Computed values

Compound & Symmetry & System & Functional & Remark & Result \\
\hline
orthorhombic LaAlO3 & #74 & - & r2SCAN meta-GGA & - & net magnetization 0.00 μ_B/atom \\
Ba3ZrSnO6 & R-3 & - & r2SCAN meta-GGA & - & heat of formation -2.78 eV/atom \\
fresnoite-type Ba2VSi2O8 & - & - & r2SCAN+U & - & maximum spin moment within an atomic sphere 0.72 μ_B; average spin splitting in the highest 1 eV of occupied states 0.000 eV; mean spin splitting ⟨ΔEs⟩ of the empty bands (lowest 1 eV) 0.001 eV \\
rhombohedral PdAl4Si & #166 & - & r2SCAN meta-GGA & - & DOS at EF 0.30 per eV per atom \\
orthorhombic Sc3AlB4 & #47 & - & r2SCAN meta-GGA & - & average net Bader charge per Sc atom 1.52 e; average net Bader charge per Al atom -0.29 e; average net Bader charge per B atom -1.07 e \\
hexagonal Sc5Zr & #189 & - & r2SCAN meta-GGA & - & 11 component of the elastic stiffness tensor in Voigt notation 114 GPa; 12 component of the elastic stiffness tensor in Voigt notation 42.8 GPa; 13 component of the elastic stiffness tensor in Voigt notation 33.4 GPa; 33 component of the elastic stiffness tensor in Voigt notation 109 GPa; 44 component of the elastic stiffness tensor in Voigt notation 34.7 GPa \\
CuNiF6 & R-3 & at 600 K & r2SCAN+U & - & lattice component of thermal conductivity (κl) 5.6 W/mK; monoisotopic lattice thermal conductivity 5.6 W/mK; phonon thermal conductivity κph in grains of size 100 nm 4.8 W/mK; lattice thermal diffusivity αL 1.6 mm²/s; constant-volume volumetric heat capacity ρc_v 3.50 MJ/(m³ K); Cv-weighted anharmonic phonon linewidth as % of frequency 4.4 \\
orthorhombic CaGa2Se4 & #70 & silicon on the gallium site (SiGa), 32h site at (0.12, 0.26, 0.75), under the most favorable growth conditions for the defect & r2SCAN with HSE06 band edges & further charges may be stable & formation energy in the +1 charge state with the Fermi level at the valence band maximum -1.14 eV; formation energy in the -1 charge state with the Fermi level at the valence band maximum 3.86 eV \\
film of Cu(001) on LaAlO3(10−10) (rhombohedral perovskite structure) & - & - & r2SCAN+rVV10 & - & film–substrate separation 1.42 Å \\
monoclinic Fe2TeSeS2 & #6 & at 8 gigapascals & HSE06 hybrid DFT & doubtful & calculated E_gap 0.43 eV \\
tetragonal Cu2MoSe4 & #111 & manganese on the copper site (MnCu), at the allowed chemical potentials that minimize its formation energy & r2SCAN+rVV10 with HSE06 band edges & - & formation energy in the -1 charge state with the Fermi level at the valence band maximum 2.22 eV \\
orthorhombic Ag2CrF5 & #71 & - & HSE06 hybrid DFT & - & optical dielectric constant 2.74; RI 1.65; double refraction 0.044; sub-gap reflectivity R 0.061; αel 9.51 Å³ per formula unit \\
MnRu2As & P4/mmm & spins 120° spiral & HISS & - & net magnetization 0.00 μ_B/atom \\
ilmenite NiTiO3 & R-3 & - & r2SCAN+U & - & Ni phonon band center 217 cm-1; Ti phonon band center 325 cm-1; O phonon band center 450 cm-1 \\
ScAgTe2 & P-421m & (001) surface, 9.1 Å film & HISS+SOC & - & surface electron affinity χ 3.85 eV \\
orthorhombic Ba3Pd3Zn8 & #71 & - & r2SCAN meta-GGA & - & absorption cross section per unit volume of a small sphere in water from 400 to 700 nm 25 μm²/μm³; absorption cross section per unit volume of a small sphere in water from 700 to 1350 nm 6.1 μm²/μm³ \\
cubic diamond (C) & - & boron–carbon complex (B_C–C_i) & HSE06 hybrid DFT & another spin is within 0.1 eV & net spin magnetic moment ms at defect charge -1 0 μ_B \\
rhombohedral Cu4SnP10 & #160 & - & r2SCAN meta-GGA & - & rms vibrational amplitude of copper in the c direction at 298 K 0.092 Å; u_rms,⊥c(Cu, 298 K) 0.122 Å; rms vibrational amplitude of tin in the c direction at 298 K 0.104 Å; u_rms,⊥c(Sn, 298 K) 0.099 Å; rms vibrational amplitude of phosphorus in the c direction at 298 K 0.076 Å; u_rms,⊥c(P, 298 K) 0.080 Å \\
orthorhombic La4Pt2Bi & #63 & (001) facet, top layer La, then Pt & r2SCAN meta-GGA & - & work function Φ 2.60 eV \\
Pt3Ag5 & Cmmm & - & DFT (PBEsol) & - & heat of formation 0.04 eV/atom \\
trigonal Cs3Ge2Cl9 & #156 & - & r2SCAN+rVV10 shifted to the HSE06 gap & - & refractive index for 589 nm light polarised normal to the c axis 2.10; nc(589 nm) 2.06 \\
AlP & Iba2 & - & r2SCAN meta-GGA & - & shear modulus 46 GPa; Young's modulus (Y) 117 GPa \\
calcite-type ScBO3 & R-3c & Cl on O's site & r2SCAN with HSE06 band edges & further charges may be stable & number of singly occupied orbitals in the +1 charge state 0.00; number of singly occupied orbitals in the 0 charge state 1 \\
tetragonal ZrCo4P2 & #136 & (001) facet, t_film = 7.0 Å & r2SCAN meta-GGA & - & net magnetization 0.84 μ_B/atom \\